DFT results

When LiIrF6 (space group R-3) is calculated with r²SCAN, the conventional cell volume (hexagonal axes) is 292.7 Å³, the number of formula units Z is 3 and the volume per atom is 12.20 Å³. We ran GGA-PBEsol on WRe7 (space group Pmmm) and found that its unit cell volume (Z = 1) is 118.2 Å³. When AlB2-type tantalum diboride is calculated with AM05, the volume of the conventional unit cell is 27.02 Å³ and the number of atoms in the cell is 3. We ran r²SCAN on LiCr2F6 (space group C2/c) and found that its volume of the unit cell (Z = 4) is 396.0 Å³. When A15 Mo3Ge is calculated with HSE, the unit cell volume is 118.2 Å³ and the number of formula units Z is 2. When CsICl6 (space group R-3m) is calculated with PET-OMat-S (machine-learned potential), the unit cell volume (hexagonal axes) is 879.2 Å³ and the number of atoms in the cell is 24. We ran MACE-MPA-0 (machine-learned potential) on HfTiTaPd (space group P4mm) and found that its unit cell volume is 71.33 Å³, its number of formula units Z is 1 and its volume per atom is 17.83 Å³. When Li4MgZn2S5 (space group P-4m2) is calculated with r²SCAN, the conventional cell volume is 428.6 Å³ and the number of atoms in the cell is 24. When RhTeI (space group P3m1) is calculated with r2SCAN+D4, the unit cell volume is 84.12 Å³ and the number of formula units Z is 1. When Ta3SbO10 (space group Pm) is calculated with GGA-PBE, the volume of the unit cell is 198.0 Å³, the number of atoms in the cell is 14 and the volume per atom is 14.14 Å³. We ran GGA-PBE on Ta3Te5Se (space group Cm) and found that its cell volume V (18 atoms) is 459.0 Å³. When MgLu3C (space group Pm-3m) is calculated with GGA-PBEsol, the volume of the unit cell is 109.8 Å³ and the number of formula units Z is 1. When ZrNbAlC (space group P-3m1) is calculated with GGA-PBEsol, the unit cell volume is 124.9 Å³ and the number of atoms in the cell is 8. When Sc2ZrAlC (space group P4/mmm) is calculated with MACE-MPA-0 (machine-learned potential), the cell volume is 90.80 Å³, the number of atoms in the cell is 5 and the volume per atom is 18.16 Å³. When Ni3Sn2In (space group Cmcm) is calculated with BEEF-vdW, the unit cell volume (24 atoms) is 433.2 Å³. We ran r²SCAN on Zr26Ni27Sn27 (space group F-43m) and found that its cell volume V (Z = 4) is 6163 Å³ and its volume per atom is 19.26 Å³. We ran GGA-PBEsol on nickel selenide (NiSe) (space group P63/m) and found that its conventional cell volume (Z = 6) is 249.1 Å³ and its volume per atom is 20.76 Å³. When Li2MgI4 (space group Cmmm) is calculated with r²SCAN, the cell volume V is 431.1 Å³, the number of formula units Z is 2 and the volume per atom is 30.79 Å³. We ran PET-OMAD-S+D3(BJ) (machine-learned potential) on Cs2Ba2AsSb (space group P4mm) and found that its cell volume (6 atoms) is 262.6 Å³. When TiFe2Si (space group Fm-3m) is calculated with r²SCAN, the conventional cell volume (16 atoms) is 180.2 Å³. We ran PET-MAD-S 1.6 (machine-learned potential) on Pb2Hg3Te5 (space group I-4m2) and found that its volume of the unit cell (20 atoms) is 800.7 Å³. We ran r²SCAN on Rb2NaPuOF5 (space group I4mm) and found that its unit cell volume is 356.4 Å³, its number of atoms in the cell is 20 and its volume per atom is 17.82 Å³. When Cs2Li4BiSb (space group Pmm2) is calculated with r2SCAN+D4, the volume of the conventional unit cell is 260.3 Å³, the number of formula units Z is 1 and the volume per atom is 32.54 Å³. We ran LDA on tantalum pentoxide (Ta2O5) (space group Cmmm) and found that its cell volume V (Z = 2) is 187.8 Å³. We ran HSE on Lu3HfPd4 (space group Cm) and found that its volume of the unit cell is 327.2 Å³, its number of atoms in the cell is 16 and its volume per atom is 20.45 Å³. We ran PET-OMat-S (machine-learned potential) on Cd6HgTe7 (space group R3m) and found that its volume of the unit cell (hexagonal axes, 42 atoms) is 1532 Å³ and its volume per atom is 36.47 Å³. When Ti2NbC2Si (space group P63mc) is calculated with rSCAN, the unit cell volume (Z = 2) is 146.7 Å³. When strontium stannate (SrSnO3) (space group Cmcm) is calculated with PBEsol+D3(BJ), the volume of the conventional unit cell is 257.6 Å³ and the number of formula units Z is 4. We ran GGA-PBEsol on Hf4Ni4Sn3Ge (space group P-43m) and found that its unit cell volume is 213.3 Å³ and its number of formula units Z is 1. We ran LDA on CH4N2S (space group P-421m) and found that its unit cell volume is 181.1 Å³ and its number of atoms in the cell is 16. We ran r²SCAN on Na3VTe4 (space group R3m) and found that its volume of the conventional unit cell (hexagonal axes) is 741.0 Å³ and its number of formula units Z is 3. When MgZn4O5 (space group P3m1) is calculated with r²SCAN, the volume of the unit cell is 236.8 Å³ and the number of formula units Z is 2.